First-principles data

SiTe (space group Cmc2_1), -3% (010) biaxial strain by r2SCAN+D3(BJ) => d_max from Si to its first coordination shell 2.510 Å, perpendicular strain ε_⊥ along the (010) normal 2.607 %
Ca3SiO (space group Imma), -2% [100] uniaxial strain by HSE => d_max from Si to its first coordination shell 3.614 Å, avg. transverse strain ε_T 0.356 %